compound & symmetry & system & method & remark & result \\
\hline
TiBi$_{2}$O$_{5}$ & No. 36 & - & r²SCAN, harmonic & - & ratio of the lowest phonon gap's upper edge to its lower (1 if there is no gap) by r2SCAN 1.1; zero-point energy by r2SCAN 56.9 meV per atom; vibrational entropy at 298 K by r2SCAN 206.4 J/(mol K) \\
InPd$_{2}$Ca & No. 225 & - & r2SCAN & - & energy above hull 46 meV/atom; cohesive energy 3.86 eV/atom; states at Fermi level 0.46 per eV per atom; unenhanced Sommerfeld coefficient 4.32 mJ/(mol K²); density 8.03 g/cm³ \\
NiPt$_{8}$ & No. 139 & (001) face, 3.9 Å thick film & PBEsol+DMFT & - & electronic heat capacity coefficient γ 36.738 mJ/(mol K²) \\
aluminum silicon magnesium phosphorus oxide glass (Si/(Al+Si+Mg+P) = 0.3, Mg/(Al+Si+Mg+P) = 0.23, P/(Al+Si+Mg+P) = 0.07) & - & - & r²SCAN+rVV10 & a learned potential made the glass & vibrational entropy at 300 K 1.71 k_B per atom; zero-point energy 94.1 meV/atom \\
Mn$_{6}$O$_{5}$F$_{7}$ & No. 5 & - & r²SCAN+U & - & energy above hull 38 meV/atom; states at Fermi level 0.05 per eV per atom; unenhanced Sommerfeld coefficient 2.2 mJ/(mol K²); density 4.43 g/cm³ \\
RuSnSr$_{2}$O$_{6}$ & No. 225 & - & r2SCAN & - & energy above hull 76 meV/atom; cohesive energy 5.21 eV/atom; states at Fermi level 0.06 per eV per atom; unenhanced Sommerfeld coefficient 1.5 mJ/(mol K²); density 6.34 g/cm³; formation energy with spin-orbit coupling -2.189 eV/atom \\
RhSr$_{4}$ & No. 43 & - & r2SCAN & - & energy above hull 1 meV/atom; cohesive energy 2.69 eV/atom; states at Fermi level 0.62 per eV per atom; unenhanced Sommerfeld coefficient 7.25 mJ/(mol K²); density 3.38 g/cm³ \\
PtCoSc$_{2}$C & No. 123 & - & r2SCAN & - & energy above hull 51 meV/atom; cohesive energy 5.95 eV/atom; states at Fermi level 0.43 per eV per atom; unenhanced Sommerfeld coefficient 5.05 mJ/(mol K²); density 7.97 g/cm³; formation energy with spin-orbit coupling -0.718 eV/atom \\
AgSb & No. 12 & - & r2SCAN & - & energy above hull 111 meV/atom; cohesive energy 2.60 eV/atom; states at Fermi level 0.28 per eV per atom; unenhanced Sommerfeld coefficient 1.32 mJ/(mol K²); density 7.83 g/cm³; formation energy with spin-orbit coupling 0.114 eV/atom \\
Rh$_{2}$ZnCuLa$_{4}$O$_{12}$ & No. 2 & - & r2SCAN & - & energy above hull 3 meV/atom; cohesive energy 5.72 eV/atom; states at Fermi level 0.22 per eV per atom; unenhanced Sommerfeld coefficient 10.2 mJ/(mol K²); density 7.28 g/cm³ \\
PbSc$_{2}$S & No. 166 & - & r²SCAN, harmonic, at constant volume & - & harmonic heat capacity at 298 K by r2SCAN 91.6 J/(mol K) \\
RhY$_{2}$Ge & No. 38 & - & PBEsol+DMFT & - & electronic heat capacity coefficient γ 6.280 mJ/(mol K²) \\
VZrB$_{4}$ & No. 191 & - & PBEsol+DMFT & - & electronic heat capacity coefficient γ 5.136 mJ/(mol K²) \\
Ni$_{3}$CoSe$_{2}$S$_{2}$ & No. 35 & superlattice period 1 + 1 & PBEsol+DMFT & - & electronic heat capacity coefficient γ 25.576 mJ/(mol K²) \\
Rb$_{3}$BS$_{3}$ & No. 14 & - & r²SCAN+rVV10 & - & isochoric heat capacity (50 K) 74.9 J/(mol K); isochoric heat capacity (100 K) 113.4 J/(mol K); isochoric heat capacity (200 K) 140.7 J/(mol K); isochoric heat capacity (298 K) 153.3 J/(mol K); isochoric heat capacity (600 K) 167.3 J/(mol K); isochoric heat capacity (1000 K) 172.2 J/(mol K) \\
Rh$_{5}$Zr & No. 65 & - & r2SCAN & - & energy above hull 37 meV/atom; cohesive energy 5.94 eV/atom; states at Fermi level 1.19 per eV per atom; unenhanced Sommerfeld coefficient 16.80 mJ/(mol K²); density 11.36 g/cm³ \\